compound; space group; theory; remark; result
CdTe; P3m1, No. 156; Stillinger-Weber (force field); -; "unit cell volume 679.6 Å³; number of formula units Z 10"
cubic CaSiO3 perovskite; Pm-3m, No. 221; hybrid DFT (HSE06); -; "conventional cell volume (Z = 1) 45.49 Å³; volume per atom 9.099 Å³"
Sr2Nb2O7; Cmc21; hybrid DFT (HSE06); -; cell volume V (44 atoms) 610.3 Å³
ordered LaAs0.5P0.5; P4/mmm, No. 123; DFT (PBEsol); -; "unit cell volume (4 atoms) 110.4 Å³; volume per atom 27.61 Å³"
SnZnMgO4; Imma, No. 74; WC; -; "unit cell volume (28 atoms) 328.1 Å³; volume per atom 11.72 Å³"
IrPdSi2; P4mm, No. 99; DFT-LDA; -; "volume of the conventional unit cell 54.10 Å³; number of atoms in the cell 4"
CrNb3; P4/mmm, No. 123; HISS; -; unit-cell volume (Z = 1) 65.31 Å³
B1 HfC; -; WC; -; "conventional cell volume 98.25 Å³; number of atoms in the cell 8"
Si3Ge; Fmm2; Tersoff (force field); -; "unit cell volume (16 atoms) 350.9 Å³; volume per atom 21.93 Å³"
InNiLa3; C2/m, No. 12; DFT (r2SCAN); -; "conventional cell volume 588.2 Å³; number of formula units Z 4"
ordered AlAs0.2Sb0.8; R3m, No. 160; PET-OMat-S (machine-learned potential); -; "cell volume (hexagonal axes, 30 atoms) 865.6 Å³; volume per atom 28.86 Å³"
CuP2O6; C2/c; DFT (r2SCAN); -; "cell volume V (Z = 4) 450.7 Å³; volume per atom 12.52 Å³"
Al2NiCo2Ru3; P4/mmm, No. 123; DFT (PBEsol); -; "cell volume 97.42 Å³; number of formula units Z 1"
NaK2SbO4; I-4, No. 82; DFT (r2SCAN); -; unit cell volume (16 atoms) 289.2 Å³
ordered NaTa0.5Nb0.5S3; R3, No. 146; PET-OMat-S (machine-learned potential); -; unit cell volume (hexagonal axes, 30 atoms) 701.4 Å³
Au5Cr; P2/m, No. 10; MACE-MPA-0 (machine-learned potential); not the ground state; "unit cell volume 106.6 Å³; number of atoms in the cell 6"
HfRhBa2O6; Fm-3m, No. 225; DFT (r2SCAN); -; "cell volume V 543.6 Å³; number of atoms in the cell 40"
GaIn5PSb2As3; Cm, No. 8; SevenNet-l3i5 (machine-learned potential); -; cell volume V (24 atoms) 723.5 Å³
Bi2Zr3As; Cmcm, No. 63; PET-OMAD-S (machine-learned potential); -; "unit cell volume (24 atoms) 541.0 Å³; volume per atom 22.54 Å³"
C14 Cr2Ti; -; MS2; -; unit cell volume (Z = 4) 158.0 Å³
Ag4Ti; I4/m, No. 87; EAM (force field); -; cell volume V (10 atoms) 172.5 Å³
La3KCs2TeSe5; Cm, No. 8; PET-MAD-S 1.6 (machine-learned potential); -; "unit cell volume 867.4 Å³; number of formula units Z 2; volume per atom 36.14 Å³"
AlGaPSb; P3m1, No. 156; PET-OMAD-S (machine-learned potential); -; "cell volume V 97.56 Å³; number of formula units Z 1"
Zn3Ag2Au6; C2/m, No. 12; r²SCAN+D4+SOC; -; "conventional cell volume (22 atoms) 356.2 Å³; volume per atom 16.19 Å³"